First-principles data

| Compound | Space group | Method | Result |
|---|---|---|---|
| TaPtCu4 | F-43m | r²SCAN | total DOS at the Fermi energy calculated with SOC 0.57 per eV per atom; SOC-corrected cohesive energy 4.90 eV atom⁻¹ |
| intermetallic Sc3CoRu2Sn3 | P-62m | r²SCAN | total DOS at the Fermi energy calculated with SOC 0.61 per eV per atom |
| Sr3Ag4Au2 | C2/m | r²SCAN | total DOS at the Fermi energy calculated with SOC 0.34 per eV per atom |
| intermetallic TiPtZn | Cmcm | r²SCAN | total DOS at the Fermi energy calculated with SOC 0.42 per eV per atom; SOC-corrected cohesive energy 4.54 eV atom⁻¹ |